According to r²SCAN+rVV10, C16H12F4N2O3S (space group P-1) has a shortest H–O bond length of 0.98 angstrom, a shortest H–N bond length of 1.01 angstrom, a shortest C–H bond length of 1.08 angstrom, a shortest C–O bond length of 1.23 angstrom, a shortest C–F bond length of 1.34 angstrom and a minimum C–C interatomic distance of 1.37 angstrom.
According to DFT (r2SCAN), La2MnNi3P4 (space group P-4m2) has a shortest Ni–P bond length of 2.28 angstrom, a shortest Mn–P bond length of 2.43 angstrom and a shortest La–P bond length of 3.06 angstrom.
According to r²SCAN+rVV10, Bi2SnCa (space group #123) has a minimum Bi–Bi interatomic distance of 3.22 angstrom and a shortest Ca–Sn bond length of 3.28 angstrom.
At the r²SCAN+rVV10 level, NiS2 (space group R-3m) shows a shortest Ni–S bond length of 2.25 angstrom.